Task: estimate the r²SCAN+rVV10 result for TlAgZrTe3 [P21/m].
Answer: electric field gradient V_zz at Tl 6.54 ×10²¹ V/m², asymmetry parameter of the electric field gradient at Tl 0.22, electric field gradient V_zz at Ag -0.74 ×10²¹ V/m², asymmetry parameter of the electric field gradient at Ag 0.51, electric field gradient V_zz at Zr -4.01 ×10²¹ V/m² and asymmetry parameter of the electric field gradient at Zr 0.20